Simulation summary

cubic LiPdAg6 [Fm-3m, no. 225], (111) surface plane by DFT (r2SCAN) → E_surf 0.9 J m⁻²
orthorhombic Ba3Ag9Al2 [Immm, no. 71] by DFT (r2SCAN) → ωp 3.50 eV, Fermi velocity vF (rms) 4.99 ×10⁵ m/s, ρ0 × λ 22.0 ×10⁻¹⁶ Ω m², lowest Drude plasma frequency 2.56 eV, maximum plasma energy ħω_p 4.16 eV, product of bulk resistivity and mean free path (ρ0λ) along the optimal axis 16.5 ×10⁻¹⁶ Ω m²
monoclinic Ba2Pd2As [C2/m, no. 12] by r2SCAN+rVV10 → mean net atomic charge of Ba from Bader analysis 1.23 e, mean net atomic charge of Pd from Bader analysis -0.80 e, mean net atomic charge of As from Bader analysis -0.87 e
rhombohedral Au2CuSb2Sn [R3m, no. 160] by SOGGA (remark: doubtful: it includes the strain energy of another functional's geometry) → heat of formation 0.0 eV atom⁻¹
orthorhombic Ag5Pt [Pmmm, no. 47] by DFT (PBEsol) → lowest zone-center optical phonon frequency (negative if imaginary) 49.05 cm^-1
orthorhombic HfFeSi [Pnma, no. 62] by DFT (r2SCAN) → mean net atomic charge of Hf from Bader analysis 1.50 e, mean net atomic charge of Fe from Bader analysis -0.21 e, mean net atomic charge of Si from Bader analysis -1.30 e
orthorhombic ReP3 [Pnma, no. 62], valence-band holes by r2SCAN+SOC (remark: The undoped crystal's own electrons and holes change the coefficient by 10 μV/K or more up to 10¹⁸ per cm³ at 300 K, up to 10²⁰ at 600 K and up to 10²⁰ at 900 K, and the second set's often at heavier doping and lower temperature too. Those values, of which some even have their sign reversed, hang on the gap, and on giving electrons and holes the same relaxation time. r2SCAN usually makes a gap too narrow) → (PF/τ)_max (300 K) 3.3 ×10¹⁰ W/(m K² s), (PF/τ)_max (600 K) 11 ×10¹⁰ W/(m K² s), (PF/τ)_max (900 K) 22 ×10¹⁰ W/(m K² s)
LaIrO4 [P21/c] by DFT (r2SCAN) → atomic volume 13 A^3/atom
Mn2Pt9In [P4/mmm] by r2SCAN+SOC → spin contribution to the magnetization 0.58 T
amorphous HfAl2O5, V on Hf's site, mean over sites, Fermi level at the valence band's top, against bcc V and hcp Hf by DFT (r2SCAN) (remark: the same calculation in HSE06 failed its lab check; a learned potential made the glass) → ΔEf (charge state +1) 2.36 eV, ΔEf (charge state 0) 3.90 eV, ΔEf (charge state -1) 6.24 eV, ΔEf (charge state -2) 10.22 eV
half-Heusler VRuSb [F-43m, no. 216], selenium-on-antimony substitution (Se_Sb), in the growth that favours it most by r2SCAN with HSE06 band edges (remark: further charges may be stable) → formation energy (charge +1, Fermi level at VBM) 0.86 eV, formation energy (charge -1, Fermi level at VBM) 3.72 eV
tetragonal In2SiTe [I-42d, no. 122] by r2SCAN+SOC (remark: The undoped crystal's own electrons and holes change the coefficient by 10 μV/K or more up to 10¹⁸ per cm³ at 900 K, and the second set's often at heavier doping and lower temperature too. Those values hang on the gap, and on giving electrons and holes the same relaxation time. r2SCAN usually makes a gap too narrow. HSE06 gives these bands a gap of 0.98 eV) → intrinsic Seebeck coefficient along the a axis at 600 K -445 uV/K, intrinsic Seebeck coefficient along the a axis at 900 K -316 uV/K, intrinsic Seebeck coefficient along the c axis at 600 K -458 uV/K, intrinsic Seebeck coefficient along the c axis at 900 K -319 uV/K